Computed values

crystal	symmetry	system	functional	remark	result
Ca3LaAs3	P213	-	r2SCAN and r2SCAN+rVV10	-	ωLO,max 240 cm⁻¹
TlAlSiO4	Pnma	electrons	HSE06 with spin–orbit coupling	-	Seebeck coefficient S at T = 900 K and doping concentration 1e+18 cm⁻³ -561 μV K⁻¹; Seebeck coefficient S at T = 900 K and doping concentration 1e+19 cm⁻³ -364 μV K⁻¹; Seebeck coefficient S at T = 900 K and doping concentration 1e+20 cm⁻³ -178 μV K⁻¹
Sc3LaAs4	Cmmm, no. 65	-	TM	doubtful: it includes the strain energy of another functional's geometry	formation energy -1.4 eV/atom
V3HfSiC2	Cmcm, no. 63	-	r²SCAN	doubtful	density ρ 7.574 g cm⁻³
TaSn2S2	P63/mmc, no. 194	-	r2SCAN+rVV10	-	bare intraband plasma frequency ħω_p 4.43 eV; minimum unscreened plasma energy over polarizations 0.71 eV; lowest plasmon energy ħω_pl 11.14 eV; −ε′/ε″ (633 nm) 0.39; opaque-surface solar absorptance α_sol 38 %
Bi3S5	P-1, no. 2	-	r2SCAN+rVV10	-	density ρ 6.49 g cm⁻³; ΔE vs. competing phases 17 meV per atom; cohesive energy (E_coh) 3.29 eV/atom
Ga2Mg4Sr	Cmmm, no. 65	-	optB88-vdW	-	D(E) averaged from about 0.2 eV below to about 0.2 eV above EF 0.400 states/eV per atom
amorphous La2O3	-	Se on O's site	HSE	this method missed its lab check; a learned potential made the glass; often inside a band	SD of vertical charge transition level from E_VBM across defect sites (q: +1 → +2) 0.10 eV
CsNa3P4O12·4H2O	Imm2, no. 44	-	r2SCAN with spin–orbit coupling	-	SOC-corrected r2SCAN band gap 5.89 eV
PbNaCs2P2	Ibam, no. 72	-	r2SCAN+rVV10	-	density of states at the Fermi level with spin-orbit coupling 0.28 per eV per atom
HfCu2P2	P-3m1, no. 164	-	r²SCAN	without LO-TO splitting	highest optical phonon frequency at Γ 360 cm⁻¹
Sn2IrY2	C2/m, no. 12	-	r²SCAN	-	real part ε1 of the complex permittivity for 633 nm light 4.7; imaginary permittivity ε″ at 633 nm 16
Sr2CaBr6	P42/mnm	-	r2SCAN+rVV10 shifted to the HSE06 gap	-	direct absorption onset at α = 1 μm⁻¹ 5.99 eV; calculated absorption onset relative to the band gap 0.30 eV; direct absorption onset at α = 10 μm⁻¹ 6.64 eV; direct absorption coefficient at 589 nm 0.00 per μm; ideal solar cell efficiency for a 0.5 μm thick absorber with direct absorption only 0.0 %
ordered LaSb0.25P0.75	Pmmm, no. 47	-	r2SCAN+rVV10	-	La-5d N(EF) per eV per La atom 0.027; La-4f N(EF) per eV per La atom 0.009; Sb-5s N(EF) per eV per Sb atom 0.00; Sb-5p N(EF) per eV per Sb atom 0.075; P-3p N(EF) per eV per P atom 0.030
AlAgO2	P63/mmc, no. 194	-	r²SCAN	-	density ρ 6.29 g cm⁻³; ΔE vs. competing phases -59 meV per atom; cohesive energy (E_coh) 5.22 eV/atom
Ti4MnPd	P4/mmm	-	r²SCAN	-	Neel temperature 549 K; mean-field estimate of the ordering temperature 822 K; Curie–Weiss temperature 783 K; spin wave (SW) bandwidth WSW 292 meV
AlCd2LiTe4	I-4, no. 82	-	HSE	-	calculated minimum vertical gap between the valence and conduction bands 2.37 eV; calculated energy gap including spin-orbit interaction 2.08 eV; calculated lowest direct energy gap with spin–orbit effects 2.08 eV
glassy N57.14Si42.86	-	Cl interstitial, site-to-site average	HSE	this method failed its lab check in oxides; a learned potential made the glass	(+/0) thermodynamic transition level above the valence band edge 1.42 eV; (+/0) thermodynamic transition level below the conduction band edge 2.79 eV; (0/−) thermodynamic transition level above the valence band edge 0.99 eV; (0/−) thermodynamic transition level below the conduction band edge 3.22 eV; (+/−) thermodynamic transition level above the valence band edge 1.20 eV; (+/−) thermodynamic transition level below the conduction band edge 3.01 eV
TiSc4O8	Amm2, no. 38	-	r²SCAN	-	K0 159 GPa
Tl3KRb4Cl8	R-3m, no. 166	-	r2SCAN+rVV10	-	formation energy -1.9 eV/atom
Ga2MgSiP4	I-42m, no. 121	-	r²SCAN	-	G 47 GPa; Young's modulus E 119 GPa
Ca3Pd8Au	Cm	neutral Pd vacancy (site 1 of 4), 36-atom cell	rev-vdW-DF2	-	D(E) averaged from about 0.4 eV below to about 0.4 eV above EF 0.584 states/eV per atom
As2Cl	C2/m, no. 12	-	r2SCAN+rVV10	-	density ρ 3.97 g cm⁻³; ΔE vs. competing phases 45 meV per atom; cohesive energy (E_coh) 2.84 eV/atom
Cu2LiGe	Fm-3m, no. 225	-	r²SCAN	-	imaginary part of the interband dielectric function at 0.5 eV 24; imaginary part of the interband dielectric function at 0.75 eV 9.0; imaginary part of the interband dielectric function at 1 eV 2.8; imaginary part of the interband dielectric function at 1.25 eV 1.4; imaginary part of the interband dielectric function at 1.5 eV 0.82; imaginary part of the interband dielectric function at 2 eV 0.41